Simulation summary

[PBEsol] KCdScTe3 in Cmcm: cell volume (Z = 4) = 752.9 Å³
[r2SCAN] RbAuCd4As2 in R-3m: volume of the conventional unit cell (hexagonal axes, 24 atoms) = 653.0 Å³
[r2SCAN] YbPdH3 in Pm-3m: cell volume V = 50.35 Å³, number of atoms in the cell = 5
[r2SCAN+rVV10] RbAuF6 in R-3: unit cell volume (hexagonal axes) = 361.2 Å³, number of formula units Z = 3